[MS1] ordered HgSe0.75Te0.25 (R-3m, no. 166) (remark: doubtful: it includes the strain energy of another functional's geometry): formation enthalpy = 0.0 eV per atom
[HSE06] Cs2GeP4O13 (P-1, no. 2): high-frequency relative permittivity = 2.44, refractive index (RI) = 1.56, n_max − n_min = 0.024, electronic zero-frequency reflectivity R(0) = 0.048, electronic polarisability = 23.9 Å³ per formula unit
[r2SCAN+rVV10 and r2SCAN] CsI2Br (Pnma): dimensionless Fröhlich coupling strength for electrons = 4.14, E_b (electron polaron) = 54 meV, electron polaron effective mass = 3.9 m_0, Frohlich coupling strength for holes = 8.22, mean polar LO phonon energy = 12 meV
[HSE06+SOC] AgMg2F5 (Cmcm, no. 63), electron transport: thermoelectric power at 300 K and a carrier density of 1e+18 cm⁻³ = -422 μV/K, thermoelectric power at 300 K and a carrier density of 1e+19 cm⁻³ = -230 μV/K, thermoelectric power at 300 K and a carrier density of 1e+20 cm⁻³ = -78 μV/K
[r2SCAN+rVV10] GaI3 (P21/c): energy offset between the first and second valence bands = 0.00 eV
[r2SCAN] Ca3Au7Sn4 (Imm2, no. 44), 119Sn Mössbauer parameters: mean IS (vs. CaSnO3 or SnO2) = 1.90 mm/s
[r2SCAN] Ta3Mo2Ir (Cmmm): total DOS at the Fermi energy calculated with SOC = 0.35 per eV per atom
[r2SCAN] WRuB (C2/m, no. 12): W 5d PDOS at E_F (states/eV/W atom) = 0.65, Ru 4d PDOS at E_F (states/eV/Ru atom) = 0.63, B 2p PDOS at E_F (states/eV/B atom) = 0.10
[r2SCAN] ordered PbS0.75Te0.25 (R3m, no. 160): lowest optical-branch frequency at the BZ center (negative for an imaginary mode) = 22.98 cm-1
[r2SCAN] YCo2Al3 (Cmcm): density of states at the Fermi level = 0.60 per eV per atom
[HSE06] A-lanthana, germanium-silicon pair (Ge_La–Si_La) (remark: some electrons of Ge_La–Si_La(-4) may be the host's own; Ge_La–Si_La(-4) may not be converged; the host may rearrange around Ge_La–Si_La(-4); shallow levels aren't counted): lowest stable charge state q_min = -4 e
[r2SCAN+rVV10] RhPdAuIn2(100) (P2/m, no. 10): E_surf = 1.4 J m-2
[r2SCAN] gold: Bader volume averaged over Au sites = 17.5 Å³
[r2SCAN+rVV10] Rb2LiNbSe4 (Fddd, no. 70): m_e* = 1.50 m_0
[LAK] A15 Ti3Au: Ti spin moment = 0.00 μ_B
[r2SCAN] Sr2Bi2O5 (P21/m): m_e* = 0.56 m_0
[r2SCAN] LaAl5 (P6/mmm, no. 191): plasma energy = 5.88 eV, Fermi velocity v_F (rms) = 7.34 ×10⁵ m/s, resistivity–mean free path product (ρλ) = 11.3 ×10⁻¹⁶ Ω m², lowest Drude plasma frequency = 5.67 eV, max. plasma freq. = 6.28 eV, ρλ product along the best axis = 9.94 ×10⁻¹⁶ Ω m²
[HSE06] Th5GeS4 (Immm, no. 71): calculated energy gap = 0.0 eV
[r2SCAN+rVV10] Pb2SCl2 (P-3m1, no. 164): ⟨q_Bader⟩(Pb) = 1.20 e, ⟨q_Bader⟩(S) = -1.09 e, ⟨q_Bader⟩(Cl) = -0.66 e
[r2SCAN] Al7BN8 (Cm) (remark: without LO-TO splitting): highest optical phonon frequency at Γ = 823 cm-1
[HSE06] Y2Pd3ZnSi4 (P-4m2) (remark: without LO-TO splitting): highest optical phonon frequency at Γ = 372 cm-1
[r2SCAN] Na6WO6 (R-3, no. 148): volume = 13 A^3/atom
[r2SCAN+SOC] Ag9GaS6 (P1, no. 1), free holes (remark: The undoped crystal's own electrons and holes change the coefficient by 10 μV/K or more up to 10¹⁹ per cm³ at 600 K and up to 10²⁰ at 900 K, and the second set's often at heavier doping and lower temperature too. Those values, of which some even have their sign reversed, hang on the gap, and on giving electrons and holes the same relaxation time. r2SCAN usually makes a gap too narrow. HSE06 gives these bands a gap of 0.89 eV): highest power factor normalised by the relaxation time at 300 K = 7.8 ×10¹⁰ W/(m K² s), highest power factor normalised by the relaxation time at 600 K = 19 ×10¹⁰ W/(m K² s), highest power factor normalised by the relaxation time at 900 K = 26 ×10¹⁰ W/(m K² s)
[HSE06] YNi2B2C (I4/mmm), -1.2% biaxial strain in the (100) plane: DOS within ~0.2 eV of E_F = 0.354 states/eV per atom
[HSE06] ordered GaAs0.8Sb0.2 (I-4m2, no. 119): lowest optical-branch frequency at the BZ center (negative for an imaginary mode) = 54.39 cm-1
[r2SCAN] dicobalt boride (I4/mcm, no. 140): ⟨q_Bader⟩(Co) = 0.18 e, ⟨q_Bader⟩(B) = -0.35 e
[r2SCAN] Sr4ZrO6 (R-3c, no. 167): theoretical density = 5.15 g/cm³, signed distance to the hull of all other phases (positive above) = 66 meV/atom, cohesive energy per atom = 5.91 eV per atom
[r2SCAN] LaRhSi3(101) (I4mm, no. 107), terminated by a half layer of La over Si: work function = 2.9 eV
[SevenNet-0 (machine-learned potential)] Ce2N2Cl5 (Cmmm, no. 65): lowest optical-branch frequency at the BZ center (negative for an imaginary mode) = 37.61 cm-1
[r2SCAN] Mg2Rh4AlGe (P4/mmm, no. 123): Ge 4p PDOS per atom integrated over occupied states = 2.9, occupied Ge 4p band center relative to the Fermi level = -4.49 eV
[r2SCAN] Cr3SnS8 (R-3m, no. 166): magnetization = 0.31 T, spin polarization ratio at the Fermi level = 71 %
[r2SCAN shifted to the HSE06 gap] CaHf15O31 (P1, no. 1): photon energy hν at the 1 per micron onset of direct absorption = 5.24 eV, calculated optical absorption onset relative to E_g = 0.33 eV, photon energy hν at the 10 per micron onset of direct absorption = 6.45 eV, absorption coefficient at 589 nm from direct transitions = 0.00 per μm, limiting efficiency of a 0.5-micrometre-thick solar cell based on the direct absorption spectrum = 0.0 %